First-principles data

crystal & symmetry & theory & result \\
\hline
kesterite Ag$_{2}$FeSnS$_{4}$ & - & r²SCAN & volume of the unit cell 367.2 Å³; number of atoms in the cell 16 \\
As1 Ca1 Pd1 & No. 62 & r²SCAN & volume of the unit cell (Z = 4) 236.3 Å³ \\
lutetium tantalate & No. 88 & r²SCAN & volume of the unit cell (Z = 4) 286.3 Å³ \\
Cu1 Rh1 Sc1 Zn1 & No. 216 & LDA & volume of the unit cell 224.1 Å³; number of formula units Z 4; volume per atom 14.01 Å³ \\
rhombohedral LAO & No. 167 & HSE06 & volume of the unit cell (hexagonal axes, Z = 6) 325.2 Å³ \\
Li1 Ni1 & No. 221 & MS2 & volume of the unit cell 20.91 Å³; number of atoms in the cell 2 \\
Al1 Hf2 N6 Nb3 & No. 38 & SevenNet-0 (machine-learned potential) & volume of the unit cell (24 atoms) 264.1 Å³ \\
B2 PdCu & No. 221 & EAM (force field) & volume of the unit cell (Z = 1) 27.31 Å³ \\
Pd2ZrGa & Fm-3m & revTPSS & volume of the unit cell (16 atoms) 259.4 Å³ \\
beta-silicon carbide & - & PBE & volume of the unit cell 83.90 Å³; number of formula units Z 4 \\
BaGeSb & P-6m2 & r²SCAN+rVV10 & volume of the unit cell 97.83 Å³; number of formula units Z 1 \\
Br4 Fr4 I1 Tl1 & No. 99 & r²SCAN+rVV10 & volume of the unit cell (Z = 1) 401.3 Å³; volume per atom 40.13 Å³ \\
As3 Bi1 In4 & No. 215 & MACE-MPA-0 (machine-learned potential) & volume of the unit cell 258.8 Å³; number of atoms in the cell 8 \\
Cd1 S2 Zn1 & No. 8 & optB88-vdW & volume of the unit cell 372.0 Å³; number of formula units Z 4 \\
C5 Mo1 Ti4 & No. 194 & r²SCAN & volume of the unit cell (20 atoms) 202.2 Å³ \\
Al7 N1 P6 & No. 119 & HSE06 & volume of the unit cell 522.0 Å³; number of formula units Z 2 \\